Computed values

| Crystal | Symmetry | Theory | Result |
|---|---|---|---|
| Br₅Li₂NaTl₂ | #8 | DFT-r2SCAN | unit-cell volume 578.9 Å³; number of formula units Z 2 |
| NbP | #109 | PET-OMAD-S (machine-learned potential) | unit-cell volume (Z = 4) 124.6 Å³ |
| O₆Pb₂SnZr | #87 | DFT-PBE | unit-cell volume (20 atoms) 288.9 Å³; volume per atom 14.44 Å³ |
| LiRbTe | #129 | DFT-PBE | unit-cell volume (Z = 2) 197.9 Å³ |
| CoFe₇ | #229 | EAM (force field) | unit-cell volume (Z = 2) 186.3 Å³; volume per atom 11.64 Å³ |
| wurtzite GaP | #186 | DFT-PBE | unit-cell volume 85.20 Å³; number of atoms in the cell 4; volume per atom 21.30 Å³ |
| MgMn2O4 | Fd-3m | DFT (LDA) | unit-cell volume 529.0 Å³; number of atoms in the cell 56 |
| CoCsNi₂O₆ | #162 | r²SCAN+U | unit-cell volume (Z = 1) 142.8 Å³ |
| BiI₆InRb₂ | #225 | DFT (LDA) | unit-cell volume 1790 Å³; number of atoms in the cell 40 |
| Ba₂N₂Pt | #139 | DFT-r2SCAN | unit-cell volume (Z = 2) 225.0 Å³ |
| InMo₃O₆ | #1 | DFT-r2SCAN | unit-cell volume 151.6 Å³; number of formula units Z 1 |
| AgLa₄S₇ | #12 | DFT-r2SCAN | unit-cell volume 606.0 Å³; number of formula units Z 2; volume per atom 25.25 Å³ |
| rock-salt ClK | - | DFT (LDA) | unit-cell volume (8 atoms) 225.1 Å³ |
| CsCl-type AlSc | - | DFT-PBEsol | unit-cell volume 37.46 Å³; number of atoms in the cell 2 |
| S₃SnSr | #194 | PBE+D3(BJ) | unit-cell volume (10 atoms) 248.8 Å³ |
| AgGdOSe | #129 | DFT-r2SCAN | unit-cell volume 149.0 Å³; number of formula units Z 2; volume per atom 18.63 Å³ |
| S₂ScTl | #194 | DFT-r2SCAN | unit-cell volume (Z = 2) 185.7 Å³; volume per atom 23.21 Å³ |
| CdInAsS | P3m1 | r²SCAN+rVV10 | unit-cell volume 106.7 Å³; number of formula units Z 1; volume per atom 26.67 Å³ |
| HfS₃SeTi | #8 | r²SCAN+D3(BJ) | unit-cell volume 256.2 Å³; number of atoms in the cell 12 |
| Mg2ScCl6 | P-1 | r²SCAN+rVV10 | unit-cell volume (Z = 2) 406.8 Å³ |
| AlIr₂Ti | #225 | DFT (LDA) | unit-cell volume (Z = 4) 221.7 Å³ |
| B₂MgSe₆Sr₂ | #12 | SevenNet-l3i5 (machine-learned potential) | unit-cell volume (Z = 2) 559.1 Å³ |
| C15 Al₂Ca | - | DFT-PBE | unit-cell volume 514.6 Å³; number of atoms in the cell 24; volume per atom 21.44 Å³ |
| CCo₂CuSc | #123 | rev-vdW-DF2 | unit-cell volume 57.09 Å³; number of formula units Z 1; volume per atom 11.42 Å³ |
| chalcopyrite N₂NaP | - | DFT-r2SCAN | unit-cell volume (Z = 4) 171.7 Å³; volume per atom 10.73 Å³ |
| double perovskite IrNiO₆Sr₂ | #14 | r²SCAN+U | unit-cell volume 243.6 Å³; number of atoms in the cell 20 |
| As₄Cd₂GeSi | #121 | DFT-r2SCAN | unit-cell volume 395.3 Å³; number of formula units Z 2; volume per atom 24.71 Å³ |
| MoReS₄ | #187 | r²SCAN+rVV10 | unit-cell volume (Z = 1) 108.5 Å³ |
| ScTiIr | P-62m | r²SCAN+SOC | unit-cell volume (9 atoms) 162.5 Å³ |
| In₂Rh | #140 | DFT-HSE06 | unit-cell volume 241.8 Å³; number of formula units Z 4 |
| Cu₂ScSi₂ | #139 | DFT (LDA) | unit-cell volume 138.0 Å³; number of formula units Z 2 |
| Bi₂Te₃ | #166 | PBE+D3(BJ) | unit-cell volume (hexagonal axes) 504.6 Å³; number of formula units Z 3; volume per atom 33.64 Å³ |